Formula; Space group; System; Functional; Remark; Net spin moment of the cell [μB]; Largest spin moment on one atom [μB]
chalcopyrite CuAlSe2; I-42d; Pd substituting for Al, 1 in 10; HSE06; doubtful; 3; 0.863